First-principles data

[HSE] SrBiSe2F (P4/nmm, tetragonal), Se vacancy defect (Vac_Se), crystallographic site 2c, frac. coords. [0.25, 0.25, 0.81] (remark: further charges may be stable; By its imaginary polar vibration the perfect crystal would distort at 0 K, and these numbers are for the undistorted form): transition level above valence band (+2/+1) = 1.00 eV, transition level below conduction band (+2/+1) = 0.00 eV, transition level above valence band (+1/0) = 1.00 eV, transition level below conduction band (+1/0) = 0.00 eV
[GGA-PBEsol] CdHg4Zn3Te8 (R3m, rhombohedral): elastic constant C44 = 14.71 GPa, Poisson's ratio (Hill average) = 0.334, longitudinal speed of sound in a polycrystal = 3.084 km/s, transverse speed of sound in a polycrystal = 1.538 km/s, elastic Debye temperature = 161.9 K
[DD-RSH-CAM] wurtzite AlN, Ag substitutional on Al (Ag_Al): zero phonon line (electron capture at charge -1) = 3.43 eV, relaxation energy (electron capture at charge -1) = 0.63 eV, mean phonon energy (electron capture at charge -1) = 77 meV, lower bound on the Huang Rhys factor (electron capture at charge -1) = 8.1, classical barrier to nonradiative capture (electron capture at charge -1) = 3.15 eV, emission peak if radiative (electron capture at charge -1) = 2.81 eV
[r²SCAN+U] TlCuPO4 (C2/c): energy above hull = 0.0 meV/atom, density = 5.75 g/cm³, formation energy with spin-orbit coupling = -1.762 eV/atom
[r²SCAN+SOC] ZnBe2Se3 (Cc, monoclinic), electron carriers: Seebeck coefficient at 600 K (doping 1e+18 per cm³) = -543 μV/K, Seebeck coefficient at 600 K (doping 1e+19 per cm³) = -349 μV/K, Seebeck coefficient at 600 K (doping 1e+20 per cm³) = -179 μV/K, Seebeck coefficient at 600 K (doping 1e+21 per cm³) = -57 μV/K
[r²SCAN+SOC] CuNbS3 (Pnma) (remark: The undoped crystal's own electrons and holes change the coefficient by 10 μV/K or more up to 10¹⁹ per cm³ at 600 K and up to 10²⁰ at 900 K, and the second set's often at heavier doping and lower temperature too. Those values hang on the gap, and on giving electrons and holes the same relaxation time. r2SCAN usually makes a gap too narrow): undoped conductivity over relaxation time (c, 300 K) = 5e-05 ×10¹⁸ per Ω m s, undoped conductivity over relaxation time (c, 600 K) = 0.017 ×10¹⁸ per Ω m s, undoped conductivity over relaxation time (c, 900 K) = 0.15 ×10¹⁸ per Ω m s
[TM] Lu3ScO6 (R-3, rhombohedral), Cd substitutional on Sc (Cd_Sc) (site 1 of 2), on 1 of 4 sublattice sites (remark: doubtful: it includes the strain energy of another functional's geometry): substitution energy = 8.10 eV
[PET-OMAD-S (machine-learned potential)] MgCu4Bi (F-43m, cubic): bulk modulus = 93 GPa